{"compound": "orthorhombic RaSrMgP2", "space_group": "No. 36", "method": "r2SCAN+rVV10", "unit cell volume (20 atoms) [Å³]": 573.6}